Simulation summary

Crystal & Symmetry & System & Functional & Remark & Magnetic moment [μB per atom] \\
\hline
CrAuSe$_4$ & No. 10 & spins 120° spiral & HSE06 & - & 0.00 \\
MgNi2O3 & Immm & - & r2SCAN+U & - & 0.00 \\
L12 Fe$_3$Ga & - & - & optPBE-vdW & - & 1.74 \\
MnSbS$_2$Cl & No. 62 & (010) face, 3.8 Å film & PBEsol & not the ground state & 1.00 \\